r2SCAN meta-GGA gives lanthanum tantalate (LaTaO$_4$) (P2/c) a unit cell volume of 165.7 Å³, a number of formula units Z of 2 and a volume per atom of 13.81 Å³.
HSE06 hybrid DFT gives ordered Mg$_{0.75}$Hg$_{0.25}$Te (P$\bar{4}$3m) a cell volume of 272.7 Å³, a number of atoms in the cell of 8 and a volume per atom of 34.08 Å³.
DFT (PBEsol) gives Mn$_2$VSi (P4/mmm) a unit-cell volume of 44.03 Å³ and a number of atoms in the cell of 4.
r2SCAN meta-GGA predicts that Al$_2$Ta$_3$HfC$_2$ (P3m1) has a volume of the conventional unit cell (8 atoms) of 117.9 Å³.
AFQMC predicts that Al$_4$PN$_3$ (Pm$\bar{3}$m) has a conventional cell volume of 83.60 Å³, a number of atoms in the cell of 8 and a volume per atom of 10.45 Å³.
DFT (PBE) predicts that elemental silver (Ag) has a conventional cell volume (4 atoms) of 71.70 Å³ and a volume per atom of 17.93 Å³.
DFT (PBEsol) predicts that wurtzite aluminium phosphide has a unit cell volume of 82.11 Å³, a number of formula units Z of 2 and a volume per atom of 20.53 Å³.
r2SCAN+rVV10 predicts that Bi$_2$Au$_3$Na$_2$Rb (R$\bar{3}$m) has a unit cell volume (hexagonal axes, 24 atoms) of 659.0 Å³.
DFT-LDA predicts that GaCdAgSe$_3$ (Cm) has a volume of the conventional unit cell (Z = 2) of 300.9 Å³.
r2SCAN meta-GGA predicts that Ga$_7$AuCa$_2$ (P$\bar{4}$m2) has a conventional cell volume of 197.3 Å³ and a number of atoms in the cell of 10.
r2SCAN+rVV10 predicts that Bi$_2$Pb$_4$Te$_2$Se$_5$ (R$\bar{3}$m) has a unit cell volume (hexagonal axes) of 1191 Å³, a number of formula units Z of 3 and a volume per atom of 30.54 Å³.
r2SCAN meta-GGA gives Rb2NaPO4 (P213) a unit cell volume of 538.6 Å³, a number of formula units Z of 4 and a volume per atom of 16.83 Å³.